crystal & space group & functional & result \\
\hline
CsRb2BiBr6 & P21/c & r2SCAN+rVV10 & Cs-site Vzz 5.51 ×10²¹ V/m²; ηQ(Cs) 0.79; Cs quadrupolar coupling magnitude 0.457 MHz; maximum cesium nuclear quadrupole resonance (NQR) frequency 0.091 MHz; Rb-site Vzz 2.80 ×10²¹ V/m²; ηQ(Rb) 0.45 \\
Ba4InBi & C2/c & r2SCAN & In-site Vzz 16.7 ×10²¹ V/m²; ηQ(In) 0.09; In quadrupolar coupling magnitude 311 MHz; maximum indium nuclear quadrupole resonance (NQR) frequency 51.9 MHz; Bi-site Vzz 15.9 ×10²¹ V/m²; ηQ(Bi) 0.41 \\
LiCaMoO4Cl & P21/m & r2SCAN & Li-site Vzz -0.172 ×10²¹ V/m²; ηQ(Li) 0.35; Li quadrupolar coupling magnitude 0.166 MHz; maximum lithium nuclear quadrupole resonance (NQR) frequency 0.085 MHz; Ca-site Vzz 2.35 ×10²¹ V/m²; ηQ(Ca) 0.26 \\
Cu2HgO4 & I41/amd & r2SCAN & Cu-site Vzz -15.5 ×10²¹ V/m²; ηQ(Cu) 0.23; Cu quadrupolar coupling magnitude 82.3 MHz; maximum copper nuclear quadrupole resonance (NQR) frequency 41.5 MHz; O-site Vzz -7.75 ×10²¹ V/m²; ηQ(O) 0.11 \\
Sr2BiIn3O8 & R3m & r2SCAN & Bi-site Vzz -9.57 ×10²¹ V/m²; ηQ(Bi) 0.00; Bi quadrupolar coupling magnitude 97.6 MHz; maximum bismuth nuclear quadrupole resonance (NQR) frequency 16.3 MHz; In-site Vzz -6.71 ×10²¹ V/m²; ηQ(In) 0.72 \\
BaPtZn4 & Pmma & r2SCAN & Ba-site Vzz -6.74 ×10²¹ V/m²; ηQ(Ba) 0.31; Ba quadrupolar coupling magnitude 38.4 MHz; maximum barium nuclear quadrupole resonance (NQR) frequency 19.5 MHz \\
Tl2CuBrCl3 & Cmmm & r2SCAN+U+rVV10 & Br-site Vzz -5.19 ×10²¹ V/m²; ηQ(Br) 0.34; Br quadrupolar coupling magnitude 38.7 MHz; maximum bromine nuclear quadrupole resonance (NQR) frequency 19.7 MHz \\
NiRhSn2 & P-3m1 & r2SCAN & Ni-site Vzz -4.12 ×10²¹ V/m²; ηQ(Ni) 0.00; Ni quadrupolar coupling magnitude 16.1 MHz; maximum nickel nuclear quadrupole resonance (NQR) frequency 8.07 MHz; Rh-site Vzz -9.08 ×10²¹ V/m²; ηQ(Rh) 0.00 \\
Mg3In5Ga3 & P-62m & r2SCAN & Mg-site Vzz 1.55 ×10²¹ V/m²; ηQ(Mg) 0.09; Mg quadrupolar coupling magnitude 7.48 MHz; maximum magnesium nuclear quadrupole resonance (NQR) frequency 2.24 MHz; Ga-site Vzz -5.17 ×10²¹ V/m²; ηQ(Ga) 0.57 \\
La6As2PS3 & C2/m & r2SCAN+rVV10 & As-site Vzz 1.20 ×10²¹ V/m²; ηQ(As) 0.07; As quadrupolar coupling magnitude 9.05 MHz; maximum arsenic nuclear quadrupole resonance (NQR) frequency 4.53 MHz; P-site Vzz 0.50 ×10²¹ V/m²; ηQ(P) 0.04 \\
CaYRu2Si4 & Pm & r2SCAN & Ca-site Vzz 0.21 ×10²¹ V/m²; ηQ(Ca) 0.67; Ca quadrupolar coupling magnitude 0.207 MHz; maximum calcium nuclear quadrupole resonance (NQR) frequency 0.042 MHz; Y-site Vzz 1.03 ×10²¹ V/m²; ηQ(Y) 0.27 \\
TlPuVCl6 & P-31c & r2SCAN+U & Cl-site Vzz -5.79 ×10²¹ V/m²; ηQ(Cl) 0.48; Cl quadrupolar coupling magnitude 11.4 MHz; maximum chlorine nuclear quadrupole resonance (NQR) frequency 5.94 MHz \\
MnFe2Ni & I4/mmm & r2SCAN & Mn-site Vzz -0.95 ×10²¹ V/m²; ηQ(Mn) 0.00; Mn quadrupolar coupling magnitude 7.59 MHz; maximum manganese nuclear quadrupole resonance (NQR) frequency 2.28 MHz; Fe-site Vzz 4.37 ×10²¹ V/m²; ηQ(Fe) 0.00 \\
Y2Ta3Si4 & P21/c & r2SCAN & Y-site Vzz -3.23 ×10²¹ V/m²; ηQ(Y) 0.91 \\
La2AsS & R-3m & r2SCAN+rVV10 & La-site Vzz 0.93 ×10²¹ V/m²; ηQ(La) 0.00; La quadrupolar coupling magnitude 4.65 MHz; maximum lanthanum nuclear quadrupole resonance (NQR) frequency 0.995 MHz; As-site Vzz 1.22 ×10²¹ V/m²; ηQ(As) 0.00 \\
Au2InGaTe4 & I-4 & r2SCAN+rVV10 & In-site Vzz -1.21 ×10²¹ V/m²; ηQ(In) 0.00; In quadrupolar coupling magnitude 22.5 MHz; maximum indium nuclear quadrupole resonance (NQR) frequency 3.76 MHz; Ga-site Vzz 0.03 ×10²¹ V/m²; Te-site Vzz -17.6 ×10²¹ V/m² \\